Calculated properties

Task: estimate the r2SCAN+rVV10 result for orthorhombic K3 P2 Sc1 [No. 72] (temperature: 300 K).
Answer: upper cut-off frequency enclosing 50% of the integrated spectral thermal conductivity κ(ω) 41 cm-1 and upper cut-off frequency enclosing 90% of the integrated spectral thermal conductivity κ(ω) 174 cm-1

Q: What does r2SCAN give for TiMnCoSi [F-43m] (at 300 K)?
A: The upper cut-off frequency enclosing 50% of the integrated spectral thermal conductivity κ(ω) is 193 cm-1 and the upper cut-off frequency enclosing 90% of the integrated spectral thermal conductivity κ(ω) is 301 cm-1.

Q: What does r2SCAN+U give for double perovskite Y₂CoMnO₆ (temperature: 300 K)?
A: The upper cut-off frequency enclosing 50% of the integrated spectral thermal conductivity κ(ω) is 69 cm-1 and the upper cut-off frequency enclosing 90% of the integrated spectral thermal conductivity κ(ω) is 210 cm-1.

Task: estimate the r2SCAN result for scheelite-type barium tungsten oxide (temperature: 600 K).
Answer: upper cut-off frequency enclosing 50% of the integrated spectral thermal conductivity κ(ω) 43 cm-1 and upper cut-off frequency enclosing 90% of the integrated spectral thermal conductivity κ(ω) 177 cm-1

Q: What does r2SCAN give for Ca3In2P4 [Pnnm] (at 600 K)?
A: The upper cut-off frequency enclosing 50% of the integrated spectral thermal conductivity κ(ω) is 44 cm-1 and the upper cut-off frequency enclosing 90% of the integrated spectral thermal conductivity κ(ω) is 202 cm-1.

Task: estimate the r2SCAN result for monoclinic Ag1 Hf1 O7 Si2 [No. 5] (temperature: 300 K).
Answer: upper cut-off frequency enclosing 50% of the integrated spectral thermal conductivity κ(ω) 76 cm-1 and upper cut-off frequency enclosing 90% of the integrated spectral thermal conductivity κ(ω) 258 cm-1

Task: estimate the r2SCAN+U result for triclinic Ba2 Cl2 Ni1 O10 Te4 [No. 2] (temperature: 600 K).
Answer: upper cut-off frequency enclosing 50% of the integrated spectral thermal conductivity κ(ω) 38 cm-1 and upper cut-off frequency enclosing 90% of the integrated spectral thermal conductivity κ(ω) 290 cm-1

Q: What does r2SCAN+rVV10 give for monoclinic La4 N2 Te3 [No. 12] (temperature: 600 K)?
A: The upper cut-off frequency enclosing 50% of the integrated spectral thermal conductivity κ(ω) is 46 cm-1 and the upper cut-off frequency enclosing 90% of the integrated spectral thermal conductivity κ(ω) is 333 cm-1.